[r2SCAN] Sr2Pd4CuSn3 [#115]: hyperbolic bandwidth = 0.00 eV, mean imaginary part of the interband dielectric function from 800 to 2500 nm = 32
[r2SCAN] La3Ag4Al4 [#71]: hyperbolic bandwidth = 0.00 eV, mean imaginary part of the interband dielectric function from 800 to 2500 nm = 34
[r2SCAN] CaIrAl5 [#123]: hyperbolic bandwidth = 0.00 eV, mean imaginary part of the interband dielectric function from 800 to 2500 nm = 29
[r2SCAN] Zn17Al2 [#166]: hyperbolic bandwidth = 0.00 eV, mean imaginary part of the interband dielectric function from 800 to 2500 nm = 90
[r2SCAN] CaY5N6 [#12]: hyperbolic bandwidth = 0.00 eV, mean imaginary part of the interband dielectric function from 800 to 2500 nm = 4.2
[r2SCAN] Sc2Ni2Al [#71]: hyperbolic bandwidth = 0.00 eV, mean imaginary part of the interband dielectric function from 800 to 2500 nm = 30
[r2SCAN] Y2Zn2In [#65]: hyperbolic bandwidth = 0.00 eV, mean imaginary part of the interband dielectric function from 800 to 2500 nm = 28
[r2SCAN] Fe2CoGe [P4/mmm]: hyperbolic bandwidth = 0.00 eV, mean imaginary part of the interband dielectric function from 800 to 2500 nm = 29